Computed values

HSE06 run on Pb5SSe4 (C2/m) finished: volume = 28.8 Å3/atom
r2SCAN run on FeNiZn2 (P4/mmm) finished: volume = 12.1 Å3/atom
PBEsol run on V2Pt3 (Immm), at 6 GPa finished: volume = 13.8 Å3/atom
HSE06 run on Cs3Ba2CeO6 (C2/m) finished: largest unsigned sphere-projected magnetic moment among oxygen sites = 0.23 μ_B